With r2SCAN + spin-orbit coupling, we obtain for positive charge carriers (holes) in tetragonal Bi1 La1 O1 Se2 in #129 (remark: The undoped crystal's own electrons and holes change the coefficient by 10 μV/K or more up to 10¹⁹ per cm³ at 600 K and up to 10²⁰ at 900 K, and the second set's often at heavier doping and lower temperature too. Those values, of which some even have their sign reversed, hang on the gap, and on giving electrons and holes the same relaxation time. r2SCAN usually makes a gap too narrow. HSE06 gives these bands a gap of 0.44 eV) a peak τ-scaled power factor σS²/τ at 600 K under the constraint abs(S) ≥ 100 μV K⁻¹ of 31 ×10¹⁰ W/(m K² s).
Calculations on SnW2Se4Te2 in P3m1 with PET-MAD-S 1.6 (machine-learned potential) (remark: doubtful: it includes the strain energy of another functional's geometry) yield an E$_{form}$ of -0.30 eV/atom.
With r2SCAN meta-GGA, we obtain for monoclinic MgAgAu$_4$ intermetallic in #12 an elastic stiffness constant C$_{44}$ of 27.9 GPa, an elastic stiffness constant C$_{55}$ of 17.5 GPa, an elastic stiffness constant C$_{66}$ of 35.0 GPa, an elastic stiffness constant C$_{15}$ of 8.2 GPa, an elastic stiffness constant C$_{25}$ of -8.4 GPa and an elastic stiffness constant C$_{35}$ of -8.8 GPa.
With r2SCAN meta-GGA, we obtain for hexagonal TbIrIn intermetallic in #189 a Fermi-level density of states g(E$_F$) in the presence of SOC of 0.62 per eV per atom.
Calculations on orthorhombic Ba$_3$Sr intermetallic in #63 with PET-OMAD-S (machine-learned potential) yield an E$_{form}$ of 0.00 eV/atom.
Calculations on $\mathrm{Vac_{Tl}}$ in cubic Tl$_3$VSe$_4$ (thallium vanadium selenide) in #217 with r2SCAN+rVV10 with HSE06 band edges (remark: further charges may be stable) yield an unpaired electron number in the q = 0 state of 1 and an unpaired electron number in the q = -1 state of 0.00.
With r2SCAN meta-GGA, we obtain for a dilute Ba impurity in antiperovskite Mn$_3$CuN (remark: it replaces Mn) a heat of solution ΔH$_{sol}$ at the solubility limit of 4.90 eV and a volume change ΔV of 28.1 Å³ per solute atom.
Calculations on interstitial C in 2H-SiC in P63mc with r2SCAN with HSE06 band edges yield a (+1/+2) thermodynamic transition level above the valence band edge of 0.85 eV, a (+1/+2) thermodynamic transition level below the conduction band edge of 2.31 eV, a (0/+1) thermodynamic transition level above the valence band edge of 1.48 eV, a donor ionization energy (0/+1) of 1.68 eV, an acceptor ionization energy (−1/0) of 2.79 eV and a (−1/0) thermodynamic transition level below the conduction band edge of 0.38 eV.
With r2SCAN+U, we obtain for monoclinic Sr$_2$ScNpO$_6$ (strontium scandium neptunium oxide) in #14 a magnetic moment of 0.00 μB/atom.
Calculations on $\mathrm{V_{O}}$ in monoclinic Sr$_9$Cu$_2$Zn$_4$O$_{14}$ (strontium copper zinc oxide) in #12 (site 4i at 0.08 0 0.59) with r2SCAN with HSE06 band edges yield a luminescence band width at 300 K for capture of an electron by the defect with charge +2 of 0.53 eV.
With r2SCAN meta-GGA, we obtain for neutral $\mathrm{V_{Zr}}$ (next to 8 In, 1 Mg and 3 Zr) in triclinic MgZr$_5$In$_6$ intermetallic in #2 (24-atom cell) a mean radial displacement of the defect's first coordination shell (positive outward) of -0.047 angstrom and a displacement d$_{max}$ of the most displaced host atom of 0.280 angstrom.
With r2SCAN meta-GGA, we obtain for hexagonal ScTaB$_4$ (scandium tantalum boride) in #191 an interband imaginary permittivity ε″ at 3 eV of 15 and an interband imaginary permittivity ε″ at 5 eV of 8.6.